First-principles data

The (110) surface of xenotime-type lutetium arsenate (2 O termination above LuAs) was studied in r²SCAN, where its surface energy equals 1.04 J/m2.

Ni3Se4 (space group R-3m) was studied in r2SCAN+rVV10, where its states at the Fermi level per eV per atom of its element (Ni 3d) equals 0.37 and its states at the Fermi level per eV per atom of its element (Se 4p) equals 0.36.

Within r2SCAN+U+rVV10, molybdenum dioxide (space group No. 160) (for T = 600 K) is found to have a frequency below which heat is carried in 100 nm grains (50%) of 169 cm-1 and a frequency below which heat is carried in 100 nm grains (90%) of 307 cm-1.

Within r²SCAN, K2HgSnSe4 (space group No. 121) (at 4 GPa) is found to have a lowest optical phonon at the zone centre (negative if imaginary) of 37.31 cm⁻¹, a mean electronic relative permittivity of 6.486, a long-wavelength refractive index (mean over directions) of 2.547 and a birefringence (extraordinary less ordinary index) of 0.495.